formula	symmetry	system	functional	remark	result	measured
NiTiTe4	P3m1, #156	-	r²SCAN+rVV10	-	mass per unit volume 6.66 g/cc; decomposition energy (negative if stable) 17 meV atom⁻¹; cohesion energy 3.83 eV per atom; density of states at the Fermi level 0.51 per eV per atom	-
Ti3Cu3Sb4	R-3m, #166	-	r²SCAN+rVV10	-	mass per unit volume 7.05 g/cc; decomposition energy (negative if stable) 38 meV atom⁻¹; cohesion energy 4.16 eV per atom; density of states at the Fermi level 0.47 per eV per atom	-
PdTl2As	R3m, #160	-	DFT-r2SCAN	-	mass per unit volume 9.22 g/cc; decomposition energy (negative if stable) 8 meV atom⁻¹; cohesion energy 2.97 eV per atom; density of states at the Fermi level 0.24 per eV per atom	-
MoAs	P-6m2, #187	-	DFT-r2SCAN	-	mass per unit volume 8.772 g/cc; mean nearest-neighbour (NN) spacing 2.551 Å; length of lattice vector a 3.351 Å; lattice constant c 3.327 Å; average bond length from As to its 6 closest atoms 2.551 Å	-
AgGaSTe	I2_12_12_1, #24	-	DFT-HSE06	-	mass per unit volume 5.375 g/cc; mean nearest-neighbour (NN) spacing 2.473 Å; length of lattice vector a 5.919 Å; cell length b 6.290 Å; lattice constant c 11.19 Å; average bond length from S to its 4 closest atoms 2.484 Å	-
amorphous As22Ge15Te63	-	-	r²SCAN+rVV10	a learned potential made the glass	dens. 5.38 g/cc	-
CsAl3Sb2Te2	P4_2/mmc, #131	-	r²SCAN+rVV10	-	mass per unit volume 4.50 g/cc; decomposition energy (negative if stable) 32 meV atom⁻¹; cohesion energy 3.40 eV per atom	-
T′-La2PdO4	I4/mmm, #139	-	DFT-r2SCAN	-	mass per unit volume 7.16 g/cc; cohesion energy 6.15 eV per atom; density of states at the Fermi level 0.388 per eV per atom	density 7.177 g/cm³ (powder, X-ray)
NiPtGeO5	P-1	-	r²SCAN+U	-	mass per unit volume 8.40 g/cc; decomposition energy (negative if stable) 79 meV atom⁻¹	-
La3CoZn	Pmc2_1, #26	-	DFT-r2SCAN	-	mass per unit volume 6.70 g/cc; decomposition energy (negative if stable) 94 meV atom⁻¹; cohesion energy 3.68 eV per atom; density of states at the Fermi level 0.79 per eV per atom	-
zincblende MgSe	-	+2.4% (001) biaxial strain	DFT-r2SCAN	-	mass per unit volume 3.235 g/cc; mean nearest-neighbour (NN) spacing 2.584 Å; minimum first-shell distance around Se 2.584 Å; maximum first-shell bond length around selenium 2.584 Å; strain perpendicular to the (001) plane -3.452 %	unstrained MgSe (cubic): density 4.2 g/cm³
CaCu2F12	P-4m2, #115	-	r²SCAN+rVV10	-	mass per unit volume 3.34 g/cc	-
Ge0.84Al0.16O1.92 glass	-	-	r²SCAN+rVV10	a learned potential made the glass	mass density ρm 3.645 g/cc; Young's modulus 52.6 GPa; average coordination number of the cations 4.13; average distance between bonded atoms 1.756 Å; per-atom formation energy -1.90 eV per atom	-
VTi2	Fd-3m	-	DFT-PBEsol	-	mass per unit volume 5.160 g/cc; mean nearest-neighbour (NN) spacing 2.702 Å; length of lattice vector a 7.228 Å; average Ti-site bond length (6 nearest neighbors) 2.555 Å	-
YCoSn	P-62m	-	DFT-r2SCAN	-	mass per unit volume 7.31 g/cc; decomposition energy (negative if stable) 133 meV atom⁻¹; cohesion energy 4.47 eV per atom; density of states at the Fermi level 0.46 per eV per atom	-
ZnAlBS4	I-4, #82	-	DFT-r2SCAN	-	mass per unit volume 2.93 g/cc; decomposition energy (negative if stable) 28 meV atom⁻¹; cohesion energy 4.19 eV per atom	-
HfTiS2	Imm2	-	DFT-r2SCAN	-	mass per unit volume 7.503 g/cc; mean nearest-neighbour (NN) spacing 2.534 Å; average bond length from Ti to its 6 closest atoms 2.543 Å; average bond length from Hf to its 6 closest atoms 2.550 Å	-
CrTiTe4	C2/m, #12	-	DFT-r2SCAN	-	mass per unit volume 6.04 g/cc; decomposition energy (negative if stable) 16 meV atom⁻¹; cohesion energy 3.47 eV per atom; density of states at the Fermi level 0.37 per eV per atom	-
Hf3SnS8	P-3m1, #164	-	r²SCAN+D3(BJ)	-	mass per unit volume 5.559 g/cc; mean nearest-neighbour (NN) spacing 2.549 Å; length of lattice vector a 7.292 Å; lattice constant c 5.908 Å; average bond length from Hf to its 6 closest atoms 2.548 Å; average bond length from Sn to its 6 closest atoms 2.567 Å	-
P7Si15Ta26W52 glass	-	-	DFT-r2SCAN	a learned potential made the glass	mass density ρm 15.424 g/cc; mean coordination number 12.3; average distance between bonded atoms 2.849 Å; per-atom formation energy 0.022 eV per atom	-
Cu3Au3Nb2Se8	R3m, #160	-	DFT-r2SCAN	-	mass per unit volume 6.59 g/cc; decomposition energy (negative if stable) 36 meV atom⁻¹; cohesion energy 3.93 eV per atom	-
NiGa2ZrN4	Pmmm, #47	-	DFT-r2SCAN	-	mass per unit volume 5.74 g/cc; decomposition energy (negative if stable) 111 meV atom⁻¹; cohesion energy 5.14 eV per atom; density of states at the Fermi level 0.25 per eV per atom	-
Cs2Cu2HgSeS2	Cmcm	-	r²SCAN+rVV10	-	mass per unit volume 5.03 g/cc; decomposition energy (negative if stable) 115 meV atom⁻¹; cohesion energy 3.08 eV per atom	-
Mg2Cd5FeSn4O16	P1, #1	-	r²SCAN+U	-	mass per unit volume 6.34 g/cc; decomposition energy (negative if stable) 4 meV atom⁻¹	-